Calculations on Y2Ir2Ag (Immm) with r2SCAN meta-GGA yield a shear modulus of 36.2 GPa, a Young's modulus of 98.8 GPa, a Poisson ratio of 0.37, a density of 10.7 g/cm³, a hydrostatic bulk modulus of 123 GPa and a universal anisotropy index of 0.51.
With LAK, we obtain for Pb5GeO8 (P-1) (-2% biaxial strain in the (001) plane) (remark: doubtful) a hole mass (harmonic mean over directions) of 1.414 m_e.